DFT results

cuprite Cu$_2$O, zinc atom occupying a copper lattice site adjacent to a missing copper atom; r2SCAN; binding energy E$_b$ (energy cost of separating the pair) for Zn$_{Cu}^{•}$ + V$_{Cu}$′ → (Zn$_{Cu}$–V$_{Cu}$)$^{×}$: 1.30 eV
BN [No. 216], uniaxial strain ∥ [001]: -2.4%; PET-MAD-S 1.6 (machine-learned potential); Tr(κ$_L$)/3 at room temperature: 917.8 W/(m K); lattice thermal conductivity κ$_⊥$ (normal to c) at room temperature: 917.4 W/(m K); phonon thermal conductivity along the c-axis at room temperature: 918.4 W/(m K); Tr(κ$_L$)/3 at room temperature with zero isotopic mass variance: 1842 W/(m K); vs experiment: unstrained BN (cubic, F-43m): thermal conductivity = 6 W/(cm K) (polycrystal), thermal conductivity = 740 W/(m K) (296 K); unstrained BN (zinc blende, F-43m): thermal conductivity = 7.4 W/(cm K), or 740 W/(m K) (300 K, highest experimentally achieved)
VNiRuGa [No. 119]; r2SCAN; per-atom electron population of the occupied Ga(4s) states: 1.2; E$_F$-referenced center of mass of the occupied Ga 4s partial DOS: -7.85 eV; per-atom electron population of the occupied Ga(4p) states: 2.5; E$_F$-referenced center of mass of the occupied Ga 4p partial DOS: -3.96 eV
Sr$_3$Ga$_3$Ge$_2$NbO$_{14}$ [No. 150]; r2SCAN; highest electromechanical coupling k² in the thickness-shear mode: 3.0 %; maximum effective transverse piezoelectric coefficient e$_{31}$,f: 0.53 C m⁻²; maximum energy harvesting figure of merit: 2.6 GPa
Sr$_3$Sc$_2$IrO$_9$ [No. 164]; r2SCAN; site-averaged Ir spin moment (incl. induced contributions): 2.82 μB
SrCa$_6$O(PO$_4$)$_4$ [No. 166]; r2SCAN; distance to the convex hull: 0.0 meV atom⁻¹; cohesive energy (E$_{coh}$): 5.87 eV atom⁻¹; ρ: 3.36 g/cm^3
antiperovskite Co$_3$InN; r2SCAN; reflectance at a wavelength of 450 nm: 41 %; reflectance at a wavelength of 550 nm: 47 %; reflectance at a wavelength of 633 nm: 51 %; reflectance at a wavelength of 650 nm: 51 %
NbVCo$_2$ [No. 123]; r2SCAN; V$_{zz}$ at the Nb nucleus: -0.35 ×10²¹ V/m²; η of the EFG at Nb: 0.00; magnitude of C$_Q$(Nb): 2.69 MHz; highest NQR transition frequency for Nb: 0.448 MHz; V$_{zz}$ at the V nucleus: -0.17 ×10²¹ V/m²; η of the EFG at V: 0.00